Computed values

Compound	Symmetry	Method	Result
MoZrSi4	No. 67	PBE	unit cell volume 363.3 Å³; number of formula units Z 4
GaBN2	No. 156	PET-OMat-S (machine-learned potential)	unit cell volume 35.23 Å³; number of atoms in the cell 4
Mn4W2Si5	No. 72	r²SCAN	unit cell volume 552.2 Å³; number of formula units Z 4
Mg2SeTe	R3m	PBEsol+D3(BJ)	unit cell volume (hexagonal axes) 342.8 Å³; number of atoms in the cell 12; volume per atom 28.57 Å³
Au5Pt10B2	No. 157	r²SCAN	unit cell volume 256.7 Å³; number of formula units Z 1
Pb2TeS	P4/mmm	PBEsol	unit cell volume 118.9 Å³; number of atoms in the cell 4
Rb2PdP2	Cmcm	r²SCAN	unit cell volume (20 atoms) 579.2 Å³
Sn3Na2O7	No. 62	HSE06	unit cell volume (Z = 4) 612.5 Å³; volume per atom 12.76 Å³
MgPtGa	I4mm	r²SCAN	unit cell volume 94.37 Å³; number of formula units Z 2
WBi2O6	No. 41	r²SCAN	unit cell volume (36 atoms) 502.2 Å³; volume per atom 13.95 Å³
ZrAuGa	P-6m2	r2SCAN+rVV10	unit cell volume (Z = 2) 110.0 Å³
Mo3SiGe5	C2	vdW-DF3-opt1	unit cell volume 265.8 Å³; number of atoms in the cell 18; volume per atom 14.76 Å³
Cs2LiLaF6	Fm-3m	PBEsol	unit cell volume (40 atoms) 713.0 Å³
cubic CsGeBr3	Pm-3m	PBE	unit cell volume (Z = 1) 177.8 Å³
BaAg2MnV2O8	P-3	r2SCAN+U	unit cell volume 194.9 Å³; number of atoms in the cell 14
SnSiGe2	P-4m2	MACE-MPA-0 (machine-learned potential)	unit cell volume 400.3 Å³; number of atoms in the cell 16; volume per atom 25.02 Å³